| Formula | Space group | Theory | Total spin moment [μB per formula unit] |
|---|---|---|---|
| Mn2P2S3Se3 | R3 | rev-vdW-DF2 | 0.00 |